Computed values

Sc$_{3}$Ru$_{2}$Tl in P4/mmm was studied in PBEsol, where its single-crystal elastic constant C33 equals 123.0 GPa, its single-crystal elastic constant C44 equals 52.87 GPa, its Poisson's ratio ν$_{H}$ in the Hill approximation equals 0.308, its longitudinal sound velocity v$_{l}$ (polycrystalline) equals 4.634 km s⁻¹, its S-wave velocity of the polycrystalline material equals 2.440 km s⁻¹ and its θ$_{D}$^el equals 310.0 K.

C$_{12}$H$_{8}$CuN$_{8}$NiO$_{4}$ in C2/c was studied in r2SCAN+rVV10, where its stiffness coefficient c$_{46}$ equals -6.3 GPa.

Within r2SCAN+rVV10, Pmn21 Cu2CdSiS4(010) on P63mc ZnS(10-10) [4H polytype] is found to have an interfacial work of separation of 0.551 J/m², a minimum interfacial distance of 2.29 angstrom and an interface dipole potential step ΔV of -0.314 eV.

Cs$_{3}$Na$_{2}$SnP$_{3}$ in Cmce was studied in r2SCAN+rVV10, where its conduction-band effective mass equals 0.79 m0.

Ac$_{2}$ZnPtO$_{6}$ in P2$_{1}$/c was studied in r2SCAN, where its hull distance equals 0.0 meV atom⁻¹, its cohesive energy E$_{c}$ equals 5.58 eV per atom, its ρ$_{calc}$ equals 10.24 g/cm^3 and its ΔE$_{f}$ with SOC equals -2.458 eV per atom.

Within r2SCAN+rVV10, PdC$_{8}$O$_{2}$N$_{2}$H$_{10}$I$_{2}$ in P$\bar{1}$ is found to have an average net Bader charge per N atom of -1.35 e, an average net Bader charge per H atom of 0.11 e, an average net Bader charge per Pd atom of 0.34 e, an average net Bader charge per C atom of 0.54 e, an average net Bader charge per O atom of -1.15 e and an average net Bader charge per I atom of -0.38 e.

K$_{3}$LiPa$_{3}$Se$_{8}$ in R$\bar{3}$m was studied in r2SCAN+rVV10, where its hull distance equals 59 meV atom⁻¹, its cohesive energy E$_{c}$ equals 4.68 eV per atom, its ρ$_{calc}$ equals 5.20 g/cm^3 and its ΔE$_{f}$ with SOC equals -1.571 eV per atom.

Within r2SCAN with HSE06 band edges, a barium vacancy defect in BaY$_{2}$Si$_{2}$O$_{7}$F$_{2}$ in P$\bar{1}$ (at the defect's most favorable μ limit) is found to have a defect formation energy at the valence band maximum (q = +2) of 3.94 eV, a defect formation energy at the valence band maximum (q = -1) of 5.26 eV and a defect formation energy at the valence band maximum (q = -2) of 7.26 eV.

Cr$_{8}$O$_{21}$ in P1 was studied in r2SCAN, where its K$_{0}$ equals 28 GPa.

Within G0W0+BSE, Rb$_{2}$NaInCl$_{6}$ in Fm$\bar{3}$m is found to have a binding energy E$_{b}$ of the lowest-energy direct exciton of 1.092 eV, a R(589 nm) of 6.594 % and a RI at 589 nm of 1.691.

Within r2SCAN+rVV10, a (001)-oriented surface of stannite Cu$_{2}$ZnSnSe$_{4}$ is found to have a valence band maximum below the vacuum level of 4.92 eV.

K2Li4SrGe24P24 in P4/m was studied in HSE06, where its computed E$_{g}$ equals 1.90 eV.

Within r2SCAN + SOC, holes in LiGa in Fd-3m (remark: The undoped crystal's own electrons and holes change the coefficient by 10 μV/K or more up to 10²⁰ per cm³ at 300 K, up to 10²⁰ at 600 K and up to 10²⁰ at 900 K, and the second set's often at heavier doping and lower temperature too. Those values, of which some even have their sign reversed, hang on the overlap, and on giving electrons and holes the same relaxation time. r2SCAN can close a real gap. HSE06 gives these bands no gap) is found to have a peak relaxation-time-normalized power factor at 300 K of 4.4 ×10¹⁰ W/(m K² s), a peak relaxation-time-normalized power factor at 600 K of 14 ×10¹⁰ W/(m K² s) and a peak relaxation-time-normalized power factor at 900 K of 26 ×10¹⁰ W/(m K² s).

Within r2SCAN, Sc$_{3}$Ir$_{2}$Sn$_{3}$ in P$\bar{6}$2m is found to have a density of states at the Fermi level of 0.36 per eV per atom.

Within r2SCAN+rVV10, a (132)-oriented surface of Bi$_{2}$PTe$_{3}$IBr$_{2}$ in Cm is found to have a surface energy γ of 0.39 J/m².

Mg$_{3}$Mn$_{3}$Se$_{2}$Te$_{4}$ in P3m1 was studied in LDA (remark: doubtful: it includes the strain energy of another functional's geometry), where its formation energy equals -0.31 eV per atom.